CdI2O (#160) by r2SCAN+rVV10 -> D_calc 5.96 g cm⁻³, signed distance to the hull of all other phases (positive above) 217 meV/atom, atomisation energy per atom 2.24 eV/atom, total density of states (TDOS) at E_F 0.22 per eV per atom
amorphous Si24Se76 by r2SCAN+rVV10 (remark: a learned potential made the glass) -> material density 3.50 g cm⁻³
Cu3Ge2Sb5 (I-43m) by r2SCAN+rVV10 -> D_calc 7.52 g cm⁻³, signed distance to the hull of all other phases (positive above) 300 meV/atom, atomisation energy per atom 3.15 eV/atom, total density of states (TDOS) at E_F 0.39 per eV per atom
Hf4S8Sr (#12) by r2SCAN+rVV10 -> D_calc 5.44 g cm⁻³, signed distance to the hull of all other phases (positive above) 24 meV/atom, atomisation energy per atom 6.01 eV/atom, total density of states (TDOS) at E_F 0.33 per eV per atom
Sr2OTe (P4/nmm) by r2SCAN -> D_calc 4.86 g cm⁻³, signed distance to the hull of all other phases (positive above) 1 meV/atom, atomisation energy per atom 4.68 eV/atom
amorphous 81.8Ta2O5·18.2PbO by r2SCAN+rVV10 (remark: a learned potential made the glass) -> material density 7.523 g cm⁻³, Young's modulus 77.157 GPa, mean coordination of the cations 5.614, average distance between bonded atoms 2.021 Å, E_form -2.918 eV/atom
NiO6PtSr2 (#12) by r2SCAN+U -> D_calc 7.12 g cm⁻³
amorphous 90.1ZrO2·4.7Bi2O3·5.2TiO2 by r2SCAN+rVV10 (remark: a learned potential made the glass) -> material density 5.77 g cm⁻³
amorphous Si40Ge16Te44 by r2SCAN+rVV10 (remark: a learned potential made the glass) -> material density 4.380 g cm⁻³, Young's modulus 34.807 GPa, average CN 3.130, average distance between bonded atoms 2.508 Å, E_form 0.080 eV/atom
amorphous In46Ga27Zn27 oxide by r2SCAN+rVV10 (remark: a learned potential made the glass) -> material density 6.19 g cm⁻³
Hf4SSe9Sn (#8) by HSE06+D3 -> D_calc 6.811 g cm⁻³, average nearest-neighbor distance 2.635 Å, unit-cell edge length a 32.43 Å, unit cell dimension b 3.739 Å, cell length c 6.337 Å, lattice angle β of the conventional cell 90.70 °
LiO4Os (#65) by r2SCAN -> D_calc 6.71 g cm⁻³, signed distance to the hull of all other phases (positive above) 103 meV/atom, atomisation energy per atom 4.79 eV/atom
Ag2Cu3NiSn2 (#6) by r2SCAN -> D_calc 9.446 g cm⁻³, average nearest-neighbor distance 2.652 Å, unit-cell edge length a 4.672 Å, unit cell dimension b 4.412 Å, cell length c 5.992 Å, lattice angle β of the conventional cell 90.08 °
Au2Ca3Cl2O4Sr (#6) by HSE06 -> D_calc 5.136 g cm⁻³, average nearest-neighbor distance 2.263 Å, unit-cell edge length a 6.642 Å, unit cell dimension b 3.828 Å, cell length c 9.626 Å, lattice angle β of the conventional cell 103.3 °
Ag2CaSr (#51) by r2SCAN -> D_calc 4.87 g cm⁻³, signed distance to the hull of all other phases (positive above) 9 meV/atom, atomisation energy per atom 2.69 eV/atom, total density of states (TDOS) at E_F 0.62 per eV per atom
CeGa2Ru (#11) by r2SCAN -> D_calc 8.57 g cm⁻³, signed distance to the hull of all other phases (positive above) -15 meV/atom, atomisation energy per atom 4.65 eV/atom, total density of states (TDOS) at E_F 0.55 per eV per atom
AlMn2Te4 (#227) by r2SCAN -> D_calc 5.43 g cm⁻³, signed distance to the hull of all other phases (positive above) 52 meV/atom, atomisation energy per atom 3.23 eV/atom, total density of states (TDOS) at E_F 0.26 per eV per atom
SnTe27Zn26 (#216) by r2SCAN+rVV10 -> D_calc 5.65 g cm⁻³, signed distance to the hull of all other phases (positive above) 31 meV/atom, atomisation energy per atom 2.62 eV/atom
AlO6Pb2Ta (#123), P4/mmm order with 67% unlike pairs by HSE06 -> D_calc 9.820 g cm⁻³, average nearest-neighbor distance 2.115 Å
Ge2O6Ti (#162) by r2SCAN -> D_calc 5.57 g cm⁻³, signed distance to the hull of all other phases (positive above) 68 meV/atom, atomisation energy per atom 5.53 eV/atom
O5W2 (#10) by r2SCAN+U+rVV10 -> D_calc 7.94 g cm⁻³, signed distance to the hull of all other phases (positive above) 57 meV/atom, total density of states (TDOS) at E_F 0.13 per eV per atom
Ag5AlF8 (#12) by PBEsol -> D_calc 5.815 g cm⁻³, average nearest-neighbor distance 2.030 Å, unit-cell edge length a 9.539 Å, unit cell dimension b 7.124 Å, cell length c 6.399 Å, lattice angle β of the conventional cell 109.4 °
MgCu2-type Ni2Y by r2SCAN -> D_calc 7.59 g cm⁻³, signed distance to the hull of all other phases (positive above) 5 meV/atom, atomisation energy per atom 4.84 eV/atom, total density of states (TDOS) at E_F 0.39 per eV per atom
NiRu2Pt2 (I4/mmm) by r2SCAN -> D_calc 15.8 g cm⁻³
Zr5RuN3 (P4/mmm) by r2SCAN -> D_calc 7.65 g cm⁻³, signed distance to the hull of all other phases (positive above) 41 meV/atom, atomisation energy per atom 6.90 eV/atom, total density of states (TDOS) at E_F 0.42 per eV per atom
1T-RhTe2 by r2SCAN+rVV10 -> D_calc 8.26 g cm⁻³, signed distance to the hull of all other phases (positive above) 38 meV/atom, atomisation energy per atom 4.05 eV/atom, total density of states (TDOS) at E_F 0.53 per eV per atom [experiment: density 8.26 g/cm³ (X-ray density)]
ScGe (I41/amd), no spin by r2SCAN -> D_calc 5.19 g cm⁻³, atomisation energy per atom 4.72 eV/atom, total density of states (TDOS) at E_F 0.254 per eV per atom
Ba2NiSr6 (#225) by r2SCAN+rVV10 -> D_calc 3.12 g cm⁻³, signed distance to the hull of all other phases (positive above) 37 meV/atom, atomisation energy per atom 2.32 eV/atom, total density of states (TDOS) at E_F 0.68 per eV per atom
Hg2ZnSe3 (Imm2) by r2SCAN -> D_calc 7.21 g cm⁻³, signed distance to the hull of all other phases (positive above) 15 meV/atom, atomisation energy per atom 2.10 eV/atom
CsFSnTe (#99) by r2SCAN+rVV10 -> D_calc 4.61 g cm⁻³, signed distance to the hull of all other phases (positive above) 146 meV/atom, atomisation energy per atom 3.35 eV/atom
Se2Sn (#122) by r2SCAN+rVV10 -> D_calc 5.02 g cm⁻³, signed distance to the hull of all other phases (positive above) 67 meV/atom, atomisation energy per atom 3.33 eV/atom [experiment: Se2Sn (P-3m1): cohesive energy 3.03 eV per atom (heats of formation); Se2Sn (trigonal, P-3m1): density 6.01 g/cm³]
AlInNSb (#26) by r2SCAN -> D_calc 5.653 g cm⁻³, average nearest-neighbor distance 2.182 Å, unit-cell edge length a 3.243 Å, unit cell dimension b 7.193 Å, cell length c 6.991 Å, mean distance between the nitrogen site and the 4 closest atoms 2.077 Å